Computed values

When rhombohedral V2IrC (space group R-3m) is calculated with DFT (r2SCAN), the intensity reflection coefficient at 450 nm is 64 %, the intensity reflection coefficient at 550 nm is 62 %, the intensity reflection coefficient at 633 nm is 64 % and the intensity reflection coefficient at 650 nm is 65 %.